First-principles data

YCo2GeAs [Fmm2] | HSE06 | unit-cell volume 314.7 Å³ | number of formula units Z 4
Sr3Al2O6 [I4/mmm] | rigid-ion Morse (force field) | unit-cell volume 287.1 Å³ | number of formula units Z 2 | volume per atom 13.05 Å³
LaGeSb [Cmcm] | r2SCAN+rVV10 | unit-cell volume 324.1 Å³ | number of atoms in the cell 12
Sn2Ag3AuIn2Bi2 [P3m1] | r2SCAN+D3(BJ)-ATM | unit-cell volume 281.9 Å³ | number of atoms in the cell 10 | volume per atom 28.19 Å³
InAl3Sb4 [R3m] | LDA | unit-cell volume (hexagonal axes) 711.8 Å³ | number of formula units Z 3
LaAm4N5 [I4/m] | r2SCAN | unit-cell volume (20 atoms) 324.0 Å³ | volume per atom 16.20 Å³
BaAuSi2P3 [P21/m] | PBEsol | unit-cell volume (Z = 2) 315.4 Å³
Bi2NiO6 [P42/mnm] | HSE06 | unit-cell volume (Z = 2) 223.9 Å³ | volume per atom 12.44 Å³
LaY2NO2 [P-3m1] | BEEF-vdW | unit-cell volume 92.58 Å³ | number of formula units Z 1
CdZn5S3Se3 [Cm] | Stillinger-Weber (force field) | unit-cell volume 531.7 Å³ | number of formula units Z 2
MgScGa6 [P4/mmm] | r2SCAN+D3(BJ) | unit-cell volume (8 atoms) 135.2 Å³
ordered Ga0.25Al0.75As0.5P0.5 [Pm] | PBE+D3 | unit-cell volume (8 atoms) 175.3 Å³
NiAl5 [P4/mmm] | EAM (force field) | unit-cell volume (Z = 1) 94.73 Å³ | volume per atom 15.79 Å³
Er2CuAl [P4/mmm] | r2SCAN+rVV10 | unit-cell volume (Z = 1) 83.76 Å³
Ti3Se2Te4 [P-6m2] | rVV10 | unit-cell volume 244.6 Å³ | number of formula units Z 1
Ca2Cd2SiGe [Imma] | HSE06 | unit-cell volume 569.4 Å³ | number of formula units Z 4